According to r2SCAN+rVV10, Tl2TiI5Br in I4mm, no. 107 has a Tl 6s orbital occupancy per atom of 2.0, a Tl 6s-band center vs. VBM (occupied states) of -4.69 eV, a Tl 6p orbital occupancy per atom of 0.8, a Ti 3d orbital occupancy per atom of 2.6, a Ti 3d-band center vs. VBM (occupied states) of -2.70 eV and an I 5p orbital occupancy per atom of 5.2. According to r2SCAN, TaCo2Ru in P4/mmm has a Ta 5d orbital occupancy per atom of 4.0, an occupied Ta 5d band centre relative to E$_F$ of -3.15 eV, a Co 3d orbital occupancy per atom of 7.7, an occupied Co 3d band centre relative to E$_F$ of -2.52 eV, a Ru 4d orbital occupancy per atom of 7.4 and an occupied Ru 4d band centre relative to E$_F$ of -2.95 eV. According to r2SCAN+U, tetragonal AgNiPdF$_6$ in No. 102 has a F 2p orbital occupancy per atom of 5.7 and an occupied F 2p band centre relative to E$_F$ of -4.28 eV. At the r2SCAN+rVV10 level, Rb2Mn2US6 in C2/m shows a Rb 4p orbital occupancy per atom of 6.0, an occupied Rb 4p band centre relative to E$_F$ of -11.48 eV, a Mn 3d orbital occupancy per atom of 5.2, an occupied Mn 3d band centre relative to E$_F$ of -3.33 eV, a U 6d orbital occupancy per atom of 2.6 and a U 5f orbital occupancy per atom of 2.8. At the r2SCAN level, monoclinic Cs$_3$Cr$_2$O$_8$H in No. 12 shows a Cs 5p orbital occupancy per atom of 5.9, a Cs 5p-band center vs. VBM (occupied states) of -5.69 eV, a Cr 3d orbital occupancy per atom of 3.9, a Cr 3d-band center vs. VBM (occupied states) of -3.09 eV, an O 2p orbital occupancy per atom of 4.8 and an O 2p-band center vs. VBM (occupied states) of -1.64 eV. According to r2SCAN, rhombohedral Ni$_6$ZnAl$_8$ in No. 148 has a Ni 3d orbital occupancy per atom of 8.9, an occupied Ni 3d band centre relative to E$_F$ of -2.25 eV, a Zn 3d orbital occupancy per atom of 9.9, an occupied Zn 3d band centre relative to E$_F$ of -7.30 eV, an Al 3p orbital occupancy per atom of 2.3 and an occupied Al 3p band centre relative to E$_F$ of -3.71 eV. At the r2SCAN+rVV10 level, cubic Y$_3$BBi in No. 221 shows an Y 4d orbital occupancy per atom of 2.0, an occupied Y 4d band centre relative to E$_F$ of -2.18 eV, a B 2p orbital occupancy per atom of 2.6, an occupied B 2p band centre relative to E$_F$ of -1.70 eV, a Bi 6s orbital occupancy per atom of 1.6 and an occupied Bi 6s band centre relative to E$_F$ of -11.53 eV. According to r2SCAN, tetragonal CaRh$_2$In$_2$ in No. 127 has a Rh 4d orbital occupancy per atom of 8.6, an occupied Rh 4d band centre relative to E$_F$ of -2.28 eV, an In 5s orbital occupancy per atom of 1.1, an occupied In 5s band centre relative to E$_F$ of -6.37 eV, an In 5p orbital occupancy per atom of 2.2 and an occupied In 5p band centre relative to E$_F$ of -3.22 eV. According to r2SCAN, Pd3Cu5Au3 in Cm has a Pd 4d orbital occupancy per atom of 9.5, an occupied Pd 4d band centre relative to E$_F$ of -2.61 eV, a Cu 3d orbital occupancy per atom of 9.8, an occupied Cu 3d band centre relative to E$_F$ of -2.38 eV, an Au 5d orbital occupancy per atom of 9.7 and an occupied Au 5d band centre relative to E$_F$ of -4.67 eV. According to r2SCAN, triclinic CaAuF$_6$ in No. 2 has an Au 5d orbital occupancy per atom of 8.3, an Au 5d-band center vs. VBM (occupied states) of -4.53 eV, a F 2p orbital occupancy per atom of 5.6 and a F 2p-band center vs. VBM (occupied states) of -3.08 eV. At the r2SCAN level, tetragonal La$_2$Ir$_4$ZnSi$_3$ in No. 115 shows a Zn 3d orbital occupancy per atom of 9.9, an occupied Zn 3d band centre relative to E$_F$ of -7.52 eV, a Si 3p orbital occupancy per atom of 2.8 and an occupied Si 3p band centre relative to E$_F$ of -4.11 eV. According to r2SCAN, monoclinic SmEr$_3$S$_6$ in No. 11 has a Sm 5d orbital occupancy per atom of 1.8, an Er 5d orbital occupancy per atom of 1.8, a S 3p orbital occupancy per atom of 4.7 and a S 3p-band center vs. VBM (occupied states) of -2.25 eV. At the r2SCAN level, orthorhombic Nd$_2$SnS$_5$ in No. 55 shows a Nd 5d orbital occupancy per atom of 1.8, a Sn 5s orbital occupancy per atom of 1.2, a Sn 5s-band center vs. VBM (occupied states) of -8.19 eV, a Sn 5p orbital occupancy per atom of 1.9, a S 3p orbital occupancy per atom of 4.7 and a S 3p-band center vs. VBM (occupied states) of -2.61 eV. At the r2SCAN+rVV10 level, hexagonal VMoS$_4$ in No. 187 shows a V 3d orbital occupancy per atom of 3.8, an occupied V 3d band centre relative to E$_F$ of -2.86 eV, a Mo 4d orbital occupancy per atom of 5.1, an occupied Mo 4d band centre relative to E$_F$ of -3.48 eV, a S 3p orbital occupancy per atom of 4.3 and an occupied S 3p band centre relative to E$_F$ of -3.58 eV. According to r2SCAN, orthorhombic Ag$_5$AuGa$_2$ in No. 71 has an Ag 4d orbital occupancy per atom of 9.8, an occupied Ag 4d band centre relative to E$_F$ of -5.09 eV, an Au 5d orbital occupancy per atom of 9.7, an occupied Au 5d band centre relative to E$_F$ of -4.53 eV, a Ga 4s orbital occupancy per atom of 1.4 and an occupied Ga 4s band centre relative to E$_F$ of -6.44 eV. According to r2SCAN, tetragonal MgPd$_9$Bi$_2$ in No. 123 has a Pd 4d orbital occupancy per atom of 9.4, an occupied Pd 4d band centre relative to E$_F$ of -2.60 eV, a Bi 6s orbital occupancy per atom of 1.7, an occupied Bi 6s band centre relative to E$_F$ of -11.20 eV, a Bi 6p orbital occupancy per atom of 2.9 and an occupied Bi 6p band centre relative to E$_F$ of -4.61 eV. At the r2SCAN+rVV10 level, Ba2Cu2S3 in C2/m shows a Ba 5p orbital occupancy per atom of 6.0, a Ba 5p-band center vs. VBM (occupied states) of -13.07 eV, a Cu 3d orbital occupancy per atom of 9.8, a Cu 3d-band center vs. VBM (occupied states) of -2.17 eV, a S 3p orbital occupancy per atom of 5.3 and a S 3p-band center vs. VBM (occupied states) of -3.18 eV. At the r2SCAN level, hexagonal LaP$_3$O$_9$·3H$_2$O in No. 174 shows a P 3p orbital occupancy per atom of 1.1, a P 3p-band center vs. VBM (occupied states) of -5.60 eV, an O 2p orbital occupancy per atom of 5.0 and an O 2p-band center vs. VBM (occupied states) of -2.84 eV. At the r2SCAN level, marrite (AgPbAsS$_3$) shows an Ag 4d orbital occupancy per atom of 9.8, an Ag 4d-band center vs. VBM (occupied states) of -3.08 eV, a Pb 6s orbital occupancy per atom of 1.9, a Pb 6s-band center vs. VBM (occupied states) of -7.17 eV, a Pb 6p orbital occupancy per atom of 1.5 and an As 4s orbital occupancy per atom of 1.7. According to r2SCAN+rVV10, tetragonal Sr$_2$SeS in No. 129 has a Se 4p orbital occupancy per atom of 5.5, a Se 4p-band center vs. VBM (occupied states) of -1.13 eV, a S 3p orbital occupancy per atom of 5.5 and a S 3p-band center vs. VBM (occupied states) of -1.31 eV. At the r2SCAN+rVV10 level, orthorhombic Sr$_5$Ge$_2$P$_6$ in No. 55 shows a Ge 4s orbital occupancy per atom of 1.3, an occupied Ge 4s band centre relative to E$_F$ of -9.51 eV, a Ge 4p orbital occupancy per atom of 2.5, a P 3p orbital occupancy per atom of 4.4 and an occupied P 3p band centre relative to E$_F$ of -2.00 eV. According to r2SCAN+U, Mg14MnVO16 in P4/mmm has a Mn 3d orbital occupancy per atom of 5.2, a Mn 3d-band center vs. VBM (occupied states) of -3.57 eV, a V 3d orbital occupancy per atom of 3.6, a V 3d-band center vs. VBM (occupied states) of -1.08 eV, an O 2p orbital occupancy per atom of 5.5 and an O 2p-band center vs. VBM (occupied states) of -4.97 eV. According to r2SCAN, orthorhombic Ca$_2$ZnSnO$_5$ in No. 36 has a Zn 3d orbital occupancy per atom of 9.9, a Zn 3d-band center vs. VBM (occupied states) of -4.13 eV, a Sn 5s orbital occupancy per atom of 0.7, a Sn 5s-band center vs. VBM (occupied states) of -6.51 eV, a Sn 5p orbital occupancy per atom of 0.9 and a Sn 5p-band center vs. VBM (occupied states) of -3.86 eV. According to r2SCAN+rVV10, monoclinic C$_{18}$H$_8$N$_4$O$_2$ in No. 12 has a C 2p orbital occupancy per atom of 2.6, a C 2p-band center vs. VBM (occupied states) of -5.20 eV, a H 1s orbital occupancy per atom of 0.7, a H 1s-band center vs. VBM (occupied states) of -5.88 eV, an O 2p orbital occupancy per atom of 4.6 and an O 2p-band center vs. VBM (occupied states) of -3.31 eV.